Simulation summary

| compound | space group | method | result |
|---|---|---|---|
| tetragonal HfNiRuSi₂ | I-4m2, No. 119 | hybrid DFT (HSE06) | volume of the conventional unit cell 141.9 Å³; number of formula units Z 2 |
| corundum-type Mg₄O₉Ta₂ | - | hybrid DFT (HSE06) | cell volume V 322.8 Å³; number of formula units Z 2 |
| orthorhombic CoCu₃ | Pmmm, No. 47 | DFT (r2SCAN) | unit cell volume 45.75 Å³; number of atoms in the cell 4 |
| monoclinic strontium orthogermanate (Sr₂GeO₄) | P2₁/m, No. 11 | vdW-DF3-opt1 | unit cell volume (Z = 2) 215.8 Å³; volume per atom 15.41 Å³ |
| InSn | C2/m | PET-OMat-S (machine-learned potential) | conventional cell volume 222.2 Å³; number of atoms in the cell 8 |
| Li3Ag2AuGa4Al2O12 | Cmcm | DFT (r2SCAN) | cell volume 967.7 Å³; number of formula units Z 4 |
| rhombohedral ordered AlP₀.₆As₀.₄ | R3m, No. 160 | BEEF-vdW | unit cell volume (hexagonal axes, 30 atoms) 658.1 Å³ |
| hexagonal P₄Ru₆Zr | P-6m2, No. 187 | DFT (r2SCAN) | cell volume (11 atoms) 150.3 Å³ |
| FeMoO4Cl | P4/nmm | r2SCAN+rVV10 | conventional cell volume (14 atoms) 226.1 Å³; volume per atom 16.15 Å³ |
| cubic Al₄EuY | F-43m, No. 216 | DFT (r2SCAN) | unit cell volume 500.4 Å³; number of formula units Z 4 |
| tetragonal Al₃₂Ge₄Na₅ | P4mm, No. 99 | r2SCAN+rVV10 | volume of the unit cell 729.8 Å³; number of formula units Z 1 |
| monoclinic CdMg₂S₄Zn | Cm, No. 8 | hybrid DFT (HSE06) | conventional cell volume (32 atoms) 724.3 Å³ |
| TaMo | Pm-3m | DFT-PBE | cell volume 33.52 Å³; number of formula units Z 1 |
| orthorhombic SbSc₃ | Cmcm, No. 63 | r2SCAN+rVV10 | conventional cell volume 374.7 Å³; number of atoms in the cell 16 |
| monoclinic HS₂Sb | C2/m, No. 12 | DFT (LDA) | unit cell volume (Z = 4) 310.3 Å³ |
| Sn3Ge5 | Pmm2 | hybrid DFT (HSE06) | volume of the conventional unit cell 218.2 Å³; number of formula units Z 1; volume per atom 27.27 Å³ |
| monoclinic Cd₄SSeTe₂ | C2/m, No. 12 | SevenNet-0 (machine-learned potential) | cell volume 410.1 Å³; number of formula units Z 2 |
| orthorhombic AgO₇S₂Ta | Cmcm, No. 63 | PET-OMat-S+D3(BJ) (machine-learned potential) | cell volume V 612.5 Å³; number of formula units Z 4 |
| monoclinic Ca₂Cu₂Sn | C2/c, No. 15 | DFT (r2SCAN) | unit-cell volume (Z = 4) 436.8 Å³ |
| Ag5Sn | R32 | PET-OMat-S (machine-learned potential) | unit cell volume (hexagonal axes, Z = 3) 337.7 Å³; volume per atom 18.76 Å³ |
| orthorhombic iron oxyfluoride (FeOF) | Pbca, No. 61 | r2SCAN+U | cell volume (Z = 8) 280.6 Å³ |
| tetragonal K₂Li₂STe | P4mm, No. 99 | hybrid DFT (HSE06) | unit cell volume 154.2 Å³; number of atoms in the cell 6 |
| La3GaO6 | Cmc21 | DFT (r2SCAN) | unit cell volume (40 atoms) 632.4 Å³ |
| orthorhombic GeSi₃Ti₂V₂ | Pmmm, No. 47 | DFT-PBEsol | volume of the conventional unit cell (8 atoms) 110.4 Å³; volume per atom 13.80 Å³ |